First-principles data

At the r2SCAN+rVV10 level, RbCuSe (I4_1/amd, #141) shows a density of 3.99 g/cm³, an energy above competing phases of -6 meV/atom and a cohesive energy of 3.35 eV/atom.

At the DD-r2SCANH with spin-orbit coupling level, TlLaCd3Se5 (P3m1) shows a calculated band gap of 1.98 eV.

According to r2SCAN+rVV10, zinc-blende BeSe (F-43m) has a density of 4.28 g/cm³, an energy above competing phases of -943 meV/atom and a cohesive energy of 4.24 eV/atom. In the lab, it shows a density of 4.315 g/cm³ (sphalerite) and a cohesive energy of 725 kJ/mol (heats of formation).

At the DFT (PBEsol) level, ordered HfGe0.5Si0.5O4 (I-4, #82) (ε_biax = +2.4% in the (110) plane, all other strains zero) shows a calculated smallest direct gap of 4.395 eV.